| crystal | space group | method | remark | total magnetic moment [μB per formula unit] |
|---|---|---|---|---|
| rhombohedral Ti6WO12 | R-3, #148 | PBEsol+U | another spin order may be lower | 6.00 |
| orthorhombic Be3Se2S | Cmc2_1, #36 | HSE06 hybrid DFT | - | 0.00 |
| BaCo2Si | P63/mmc | rMS-RPBEl | another spin order may be lower | 2.73 |
| cubic Cu6ThO8 | Fm-3m, #225 | r²SCAN+U | - | 0.00 |
| orthorhombic MnV2B4 | Immm, #71 | DFT-LDA | another spin order may be lower | 1.37 |
| tetragonal Mg2FeIr5B2 | P4/mbm, #127 | r2SCAN meta-GGA | - | 0.00 |
| tetragonal CeNiSi | I4_1md, #109 | r2SCAN meta-GGA | - | 0.59 |
| Cu2CoPbSe4 | I-42m | HSEsol | another spin order may be lower | 2.73 |
| tetragonal AgMnSi | P4/nmm, #129 | DFT-LDA | another spin order may be lower | 1.95 |
| skutterudite EuPt4Ge12 | - | r2SCAN meta-GGA | the magnetic order is undecided | 0.00 |
| tetragonal Mn5O4F2 | P-4m2, #115 | r²SCAN+U | - | 0.00 |
| cubic MgNi2Ge | Fm-3m, #225 | r2SCAN meta-GGA | - | 0.00 |
| tetragonal Ca8As2S5 | I4/mmm, #139 | r2SCAN meta-GGA | - | 0.00 |
| rhombohedral Ge2Te3I4 | R-3m, #166 | r²SCAN+D4 | - | 0.00 |
| rhombohedral YAuO2 | R-3m, #166 | r2SCAN meta-GGA | - | 0.00 |
| rhombohedral GeSb2Te | R3m, #160 | r²SCAN+rVV10 | - | 0.00 |
| K3As | P63/mmc | HSE06+D3 | - | 0.00 |
| GdInSe2 | R-3m | B3PW91 | other calculations of this phase find no net moment | 7.0 |
| FeHfF6 | P-1 | r²SCAN+U | - | 0.00 |
| trigonal K2ZnSnAs2 | P3m1, #156 | r2SCAN meta-GGA | - | 0.00 |
| orthorhombic Th2Ir6B3 | Pmm2, #25 | DFT (PBEsol) | - | 0.00 |
| rhombohedral Zn3GaAl3 | R-3, #148 | r2SCAN meta-GGA | - | 0.00 |
| orthorhombic ZnMnO2F2 | Cmmm, #65 | r²SCAN+rVV10 | another spin order may be lower | 3.01 |
| tetragonal Pd2TeO6 | P4_2/mnm, #136 | r2SCAN meta-GGA | - | 0.00 |